Computed values

We ran DFT-HSE06 on H1 I1 S1 Th1 (R3m) and found that its theoretical band gap is 4.11 eV.
When Cs2SrCdSb2 (Pmc21) is calculated with r²SCAN+rVV10, the elastic constant (C44) is 11.0 GPa, the elastic constant (C55) is 21.4 GPa and the elastic constant (C66) is 18.5 GPa.